Computed values

monoclinic Mg$_{2}$Ir$_{2}$Ge$_{3}$ in No. 12
functional: r²SCAN
Bader partial charge averaged over Mg sites: 1.61 e
Bader partial charge averaged over Ir sites: -1.75 e
Bader partial charge averaged over Ge sites: 0.09 e

C7H6N4O2 in P21/c
functional: r2SCAN+rVV10
per-atom electron population of the occupied N(2p) states: 3.4
VBM-referenced center of mass of the occupied N 2p partial DOS: -4.67 eV

Ag$_2$AlS$_4$Sb in P1
functional: r²SCAN
C24: 10.0 GPa
C25: -4.8 GPa
C26: -11.9 GPa
C34: 5.6 GPa
C35: -6.1 GPa
C36: -5.1 GPa

triclinic C$_{15}$H$_{14}$O$_{5}$S in No. 2
functional: HSE
calculated smallest valence-to-conduction band separation at the same k-point: 3.57 eV
calculated band gap with SOC: 3.56 eV

chalcopyrite ZnSnAs$_{2}$ in No. 122
functional: vdW-DF3-opt2
longitudinal sound velocity: 4.25 km s⁻¹
shear wave velocity: 2.39 km s⁻¹
Debye temperature: 266 K
expt.: transverse speed of sound 2.49 km/s, Debye temperature 271 K (chalcopyrite, calorimetric, 0 K value, low-temperature specific heat)

Sc2AgSi3 in Fmmm
functional: r²SCAN
σ$_{abs}$/V for a small spherical nanoparticle in water at λ = 400–700 nm: 14 μm²/μm³
σ$_{abs}$/V for a small spherical nanoparticle in water at λ = 700–1350 nm: 5.1 μm²/μm³

orthorhombic Ti$_{5}$Ta$_{2}$Rh in No. 42
functional: r²SCAN
plasma frequency: 4.27 eV
RMS Fermi velocity: 2.96 ×10⁵ m/s
electrical resistivity times electron MFP: 9.11 ×10⁻¹⁶ Ω m²
smallest principal plasma frequency: 4.01 eV
max. plasma freq.: 4.43 eV
ρλ along the most favorable axis: 8.72 ×10⁻¹⁶ Ω m²

tetragonal FeNi$_{6}$Pd in No. 123
functional: r²SCAN
density of electronic states at ε$_{F}$: 0.81 per eV per atom